Computed values

fluorite-type AuGa₂ was studied in r²SCAN with the coupling to phonons, where its linear specific heat coefficient at the r2SCAN level equals 3.21 mJ/(mol K²). As measured, AuGa2 (Fm-3m) has a Sommerfeld coefficient of 2.7 mJ/(mol K²) (CaF2 type, low-temperature calorimetry).